DFT results

We ran LDA on BaAuSi in P-6m2 and found that its volume of the unit cell is 77.43 Å³, its number of formula units Z is 1 and its volume per atom is 25.81 Å³. We ran MACE-MPA-0 (machine-learned potential) on In3Rh in P4_2/mnm, No. 136 and found that its volume of the unit cell (Z = 4) is 366.6 Å³ and its volume per atom is 22.91 Å³. When Pt2Ir2GeSi3 in Pm is calculated with PBEsol, the volume of the unit cell is 118.3 Å³ and the number of formula units Z is 1. When TiMgLa2O6 in P2_1/c, No. 14 is calculated with optB86b-vdW, the volume of the unit cell is 244.2 Å³, the number of formula units Z is 2 and the volume per atom is 12.21 Å³. We ran PET-OMat-S (machine-learned potential) on WGe2O6 in C222 and found that its volume of the unit cell (18 atoms) is 368.9 Å³. When Al2PtIr2FeTi2 in P-4m2, No. 115 is calculated with HSEsol, the volume of the unit cell is 108.7 Å³ and the number of atoms in the cell is 8. We ran r2SCAN on Hf3N2 in P-3m1, No. 164 and found that its volume of the unit cell (Z = 1) is 69.10 Å³. When Nb3TaAs2N2 in Cm, No. 8 is calculated with PET-OMAD-S (machine-learned potential), the volume of the unit cell is 220.9 Å³ and the number of formula units Z is 2. When ZrAu2AsP in P21/m is calculated with r2SCAN+rVV10, the volume of the unit cell (Z = 16) is 1425 Å³. When Ru3MoTaTi in P3m1, No. 156 is calculated with r2SCAN, the volume of the unit cell is 89.98 Å³, the number of formula units Z is 1 and the volume per atom is 15.00 Å³. When PdK2O2 in Immm, No. 71 is calculated with r2SCAN, the volume of the unit cell is 160.7 Å³ and the number of formula units Z is 2. When SnGeBi4Te8 in C2/m, No. 12 is calculated with GFN1-xTB (tight binding), the volume of the unit cell is 793.7 Å³ and the number of formula units Z is 2. When zinc-blende BP in F-43m is calculated with AFQMC, the volume of the unit cell is 93.08 Å³, the number of atoms in the cell is 8 and the volume per atom is 11.63 Å³. When OsCsO4 in I4_1/a, No. 88 is calculated with r2SCAN, the volume of the unit cell is 518.2 Å³ and the number of atoms in the cell is 24. We ran PBEsol on Hg2Pb3S5 in C2/m, No. 12 and found that its volume of the unit cell is 477.1 Å³ and its number of formula units Z is 2. We ran r2SCAN on Ti2FeSi2 in Immm, No. 71 and found that its volume of the unit cell (10 atoms) is 137.0 Å³ and its volume per atom is 13.70 Å³. When Ge2NiH6 in P-3m1, No. 164 is calculated with rVV10, the volume of the unit cell (Z = 1) is 90.81 Å³. When Al2TeS in Fmmm, No. 69 is calculated with PET-OMat-S (machine-learned potential), the volume of the unit cell is 817.0 Å³, the number of formula units Z is 8 and the volume per atom is 25.53 Å³. We ran r2SCAN on Np2CeLi3S6 in C2/m, No. 12 and found that its volume of the unit cell (24 atoms) is 528.0 Å³. We ran r2SCAN+rVV10 on ZrPtSe4 in P2/c, No. 13 and found that its volume of the unit cell (Z = 2) is 285.4 Å³. We ran PET-OMat-S (machine-learned potential) on Pt2Ni3Ru in P3m1, No. 156 and found that its volume of the unit cell (6 atoms) is 79.06 Å³. We ran PBEsol on Mg2CdO3 in P4/nmm and found that its volume of the unit cell (Z = 2) is 129.9 Å³. When chalcopyrite MgSiAs2 is calculated with r2SCAN, the volume of the unit cell is 374.2 Å³, the number of formula units Z is 4 and the volume per atom is 23.39 Å³. We ran r2SCAN on Y4C7 in P2_1/c, No. 14 and found that its volume of the unit cell (44 atoms) is 636.7 Å³. We ran r2SCAN+D3(BJ) on CdI2-type VBr2 (remark: not the ground state) and found that its volume of the unit cell (Z = 1) is 76.68 Å³ and its volume per atom is 25.56 Å³. We ran r2SCAN on BePt in Pm-3m, No. 221 and found that its volume of the unit cell (Z = 1) is 22.66 Å³. We ran LDA on Fe2SrAs2 in I4/mmm, No. 139 and found that its volume of the unit cell is 167.6 Å³ and its number of atoms in the cell is 10. We ran PBEsol on Gd2Ba3P4S16 in Pbcn, No. 60 and found that its volume of the unit cell (100 atoms) is 2430 Å³ and its volume per atom is 24.30 Å³. We ran SevenNet-l3i5+D3(BJ) (machine-learned potential) on InCdScO4 in R3m, No. 160 and found that its volume of the unit cell (hexagonal axes, Z = 3) is 293.1 Å³. We ran r2SCAN on Pr2PdSn6 in Cmmm and found that its volume of the unit cell is 480.1 Å³ and its number of formula units Z is 2. We ran HSE06 on V4Nb4MnBa7O24 in C2, No. 5 and found that its volume of the unit cell (Z = 2) is 1046 Å³. When RbF in R3m, No. 160 is calculated with r2SCAN+rVV10, the volume of the unit cell (hexagonal axes, 18 atoms) is 391.5 Å³.